Calculated properties

| Crystal | Symmetry | Functional | Energy below which phonons contribute half of the electrical resistivity at 77 K [meV] |
|---|---|---|---|
| hexagonal C2 Sb1 Se1 Zr4 | P-6m2, hexagonal | r²SCAN | 13 |
| orthorhombic In1 Li2 | Cmcm, orthorhombic | r²SCAN | 7.5 |
| rhombohedral As3 Se2 | R-3m, rhombohedral | r²SCAN | 9.6 |
| cubic Al1 Ge1 Mo6 | Pm-3, cubic | r²SCAN | 21 |
| orthorhombic B4 La2 Rh5 | Fmmm, orthorhombic | r²SCAN | 13 |
| orthorhombic Ag3 Sb1 | Pmm2, orthorhombic | PBEsol + SOC | 5.9 |
| ErZnGa | P63mc | r²SCAN | 15 |
| CsCl-type IrGa | - | PBEsol + SOC | 9.0 |
| La4Ni2Rh | Fdd2 | r²SCAN | 6.7 |
| Pb | Fm-3m | PBEsol + SOC | 4.6 |
| monoclinic La5 Ru2 | C2/c, monoclinic | r²SCAN | 7.1 |
| C36 NbZn2 | P6_3/mmc, hexagonal | r²SCAN | 20 |
| cubic Bi3 Sr1 | Pm-3m, cubic | r²SCAN | 3.8 |
| C14 YMg2 | P6_3/mmc, hexagonal | r²SCAN | 11 |
| Pd3Bi2S2 | I213 | r²SCAN | 6.3 |
| La2Cu2In | P4/mbm | r²SCAN | 6.9 |
| hexagonal As1 Bi1 Hf4 P2 | P-6m2, hexagonal | r²SCAN | 13 |